Computed values

Y6Rh2O (P21/c) was studied in r2SCAN, where its net moment equals 0.06 μB/atom.